formula	space group	case	theory	result
As2BiSn	#166	-	r2SCAN+rVV10	states at Fermi level with spin-orbit coupling 0.53 per eV per atom
YInO3 (yttrium indate)	#33	fixed BiInO3 cell	DFT (r2SCAN)	computed smallest direct gap 2.822 eV
Ir2Si2Zr	#139	-	DFT-LDA	volume 15.0 Å³ per atom
BaCl6Mg2	#162	-	r2SCAN+rVV10	electron density of states mass 0.45 m_e; effective density of conduction states at 300 K 7.6e+18 per cm³; distance to the next conduction band 0.73 eV; hole mass 5.3 m_e; hole density of states mass 14 m_e; effective density of valence states at 300 K 1.3e+21 per cm³
Si2Sr3Zn2	#12	-	DFT (r2SCAN)	volume 26.8 Å³ per atom
Pb3SnTe4	#12	-0.5% isotropic strain within the (001) plane	DFT (r2SCAN)	hole mass (harmonic mean over directions) 0.103 m_e; energy relative to the unstrained cell 0.481 meV/atom; mean in-plane stress, positive in tension -0.438 GPa
NbTi	#65	-	DFT (r2SCAN)	net moment 0.57 μB per atom
Sc5Co2Ag	Fmmm	Pd substituting for Ag, 1 in 4	DFT (r2SCAN)	substitution energy -1.27 eV